{"formula": "barium silver scandium telluride BaAgScTe₃", "sg": "Cmcm", "case": "300 K", "xc": "r2SCAN+rVV10", "intragranular κ_lat along the a axis (grain size 100 nm) [W/(m·K)]": 1.4, "single-grain lattice thermal conductivity κ_l (b axis, 100 nm grain) [W/(m·K)]": 0.62, "grain-interior phonon thermal conductivity parallel to c at 100 nm grain size [W/(m·K)]": 0.88}
{"formula": "barium yttrium sulfide Ba₂YS₃", "sg": "C2/m", "case": "300 K", "xc": "r2SCAN+rVV10", "remark": "metallic, and in good metals electrons carry most of the heat; the lattice part leaves out scattering by electrons, so may be too high", "intragranular κ_lat along the a axis (grain size 100 nm) [W/(m·K)]": 3.6, "single-grain lattice thermal conductivity κ_l (b axis, 100 nm grain) [W/(m·K)]": 3.3, "grain-interior phonon thermal conductivity parallel to c at 100 nm grain size [W/(m·K)]": 3.3}
{"formula": "NiIn2SnO6", "sg": "R3", "case": "at 600 K", "xc": "r2SCAN+U", "intragranular κ_lat along the a axis (grain size 100 nm) [W/(m·K)]": 3.6, "single-grain lattice thermal conductivity κ_l (b axis, 100 nm grain) [W/(m·K)]": 3.6, "grain-interior phonon thermal conductivity parallel to c at 100 nm grain size [W/(m·K)]": 3.3}
{"formula": "Ba₂O₂RuSe₂", "sg": "C2/m", "case": "300 K", "xc": "r2SCAN", "intragranular κ_lat along the a axis (grain size 100 nm) [W/(m·K)]": 3.6, "single-grain lattice thermal conductivity κ_l (b axis, 100 nm grain) [W/(m·K)]": 4.4, "grain-interior phonon thermal conductivity parallel to c at 100 nm grain size [W/(m·K)]": 1.8}
{"formula": "B₂GeMnO₆", "sg": "R-3", "case": "600 K", "xc": "r2SCAN+U", "intragranular κ_lat along the a axis (grain size 100 nm) [W/(m·K)]": 5.7, "single-grain lattice thermal conductivity κ_l (b axis, 100 nm grain) [W/(m·K)]": 5.7, "grain-interior phonon thermal conductivity parallel to c at 100 nm grain size [W/(m·K)]": 3.2}
{"formula": "lanthanum yttrium scandium sulfide La₂YScS₆", "sg": "P2₁/c", "case": "300 K", "xc": "r2SCAN", "intragranular κ_lat along the a axis (grain size 100 nm) [W/(m·K)]": 1.2, "single-grain lattice thermal conductivity κ_l (b axis, 100 nm grain) [W/(m·K)]": 1.3, "grain-interior phonon thermal conductivity parallel to c at 100 nm grain size [W/(m·K)]": 1.2}
{"formula": "calcium aluminum phosphide Ca₃Al₂P₄", "sg": "C2/c", "case": "300 K", "xc": "r2SCAN", "intragranular κ_lat along the a axis (grain size 100 nm) [W/(m·K)]": 1.9, "single-grain lattice thermal conductivity κ_l (b axis, 100 nm grain) [W/(m·K)]": 2.1, "grain-interior phonon thermal conductivity parallel to c at 100 nm grain size [W/(m·K)]": 1.8}
{"formula": "barium iridium oxide Ba₂IrO₄", "sg": "I4₁/acd", "case": "300 K", "xc": "r2SCAN", "remark": "metallic, and in good metals electrons carry most of the heat; the lattice part leaves out scattering by electrons, so may be too high", "intragranular κ_lat along the a axis (grain size 100 nm) [W/(m·K)]": 2.7, "single-grain lattice thermal conductivity κ_l (b axis, 100 nm grain) [W/(m·K)]": 2.7, "grain-interior phonon thermal conductivity parallel to c at 100 nm grain size [W/(m·K)]": 1.2}